Simulation summary

Calculations on ordered TiSi<sub>0.5</sub>Sn<sub>0.5</sub> in I-4m2, no. 119 (constrained to the Ti<sub>2</sub>AlSn lattice) with r2SCAN yield a minimum optical phonon frequency ω<sub>min</sub> at the Γ point (imaginary modes negative) of 117.2 1/cm, a 300 K lattice-scattering resistivity in the basal plane of 62.21 μΩ·cm, a ρ<sub>ph</sub>(300 K) along c of 46.54 μΩ·cm, an electron-phonon coupling strength λ of 0.674 and an electron mean free path at 300 K of 2.761 nm.
With r²SCAN+D3(BJ), we obtain for Ti<sub>3</sub>PtS<sub>4</sub>Se<sub>2</sub>Te<sub>2</sub> in P1, no. 1 (constrained to the Sn<sub>3</sub>PtS<sub>4</sub>Se<sub>2</sub>Te<sub>2</sub> lattice) (remark: doubtful: a control may not isolate what it is meant to, or may not be quite as described) a minimum optical phonon frequency ω<sub>min</sub> at the Γ point (imaginary modes negative) of 34.89 1/cm.
Calculations on HfWS<sub>2</sub>Te<sub>2</sub> in P-6m2, no. 187 with LDA yield a minimum optical phonon frequency ω<sub>min</sub> at the Γ point (imaginary modes negative) of 25.68 1/cm.
Calculations on intermetallic Pd<sub>7</sub>In in I4/mmm, no. 139 ([100] axis strained uniaxially by +3%) with PET-MAD-S 1.6 (machine-learned potential) yield a minimum optical phonon frequency ω<sub>min</sub> at the Γ point (imaginary modes negative) of 89.89 1/cm.